Calculated properties

Compound	Symmetry	System	Functional	Result
AgCuO2	C2/m, no. 12	F substitutional on O, host decomposition products as atomic reservoirs	r²SCAN with HSE06 band edges	formation energy (charge +1, Fermi level at VBM) 0.36 eV; formation energy (charge 0, Fermi level at VBM) 0.85 eV; formation energy (charge -1, Fermi level at VBM) 2.21 eV
NbGa3/zinc oxide (10-10)	-	-	r2SCAN meta-GGA	interfacial energy 1.07 J/m2